CdFe2I6Cl2 in P-3, trigonal
functional: HSE06
calculated min. direct gap: 2.23 eV
calculated band-gap energy (incl. SOC): 1.91 eV

Au4Ag in I4/mmm, tetragonal, neutral Ag-on-Au antisite (Ag_Au) (next to 4 Ag and 8 Au), 25-atom cell, Ag-rich growth conditions
functional: LDA
remark: doubtful: it includes the strain energy of another functional's geometry
E_form: -0.03 eV

SF4 (sulphur tetrafluoride) in P-42_1m, tetragonal
functional: HSE06+D3
calculated min. direct gap: 6.96 eV
calculated density: 2.11 g cm⁻³
energy relative to competing phases: 59 meV atom⁻¹

Li2BeH4 (lithium tetrahydroberyllate) in P2_1/c, monoclinic
functional: r2SCAN
number of electrons in occupied 1s states per H atom: 1.2
occupied H 1s band center relative to the valence band maximum: -1.91 eV

MnFeZn2 in I4/mmm, tetragonal, 3 GPa
functional: PBEsol
polycrystalline longitudinal elastic wave velocity vl: 5.546 km/s
transverse elastic wave velocity in the polycrystal: 2.992 km/s
elastic Debye temperature θD: 433.8 K

Be4SO3 in Amm2, +2% biaxial strain in the (001) plane
functional: PBEsol
lowest optical phonon frequency at Γ (imaginary shown as negative): 136.7 1/cm
average ε∞: 3.909
long-wavelength refractive index n∞ averaged over polarisation directions: 1.977

SnGe2O6 in P42/mnm
functional: r2SCAN
magnetic moment per atom: 0.00 Bohr magnetons per atom

ordered Mg0.25Zn0.75S in P3m1, trigonal
functional: r2SCAN
average volume per atom: 20.3 Å^3/atom

YAlO2S in P4mm
functional: r2SCAN+rVV10
E_form: -3.14 eV per atom

ScCrRh4Ga2 in P4/mmm, tetragonal
functional: r2SCAN
E_form: -0.77 eV per atom

Na15LiRh8F48 in P3
functional: HSE06
calculated band-gap energy: 1.98 eV

MnPt9Al2 in P4/mmm
functional: r2SCAN
Vzz at the Mn nucleus: 0.10 ×10²¹ V/m²
Mn quadrupolar asymmetry parameter ηQ: 0.00
absolute value of the nuclear quadrupole coupling constant of manganese: 0.836 MHz
highest pure quadrupole resonance frequency of manganese: 0.251 MHz
Vzz at the Al nucleus: -0.08 ×10²¹ V/m²
Al quadrupolar asymmetry parameter ηQ: 0.00